intermetallic Y₂CoAl₃ (space group R3̄m); r2SCAN; Curie–Weiss temperature: 35 K
tin niobium fluoride (SnNbF₆) (space group C2/m); r2SCAN; Curie–Weiss temperature: 0.26 K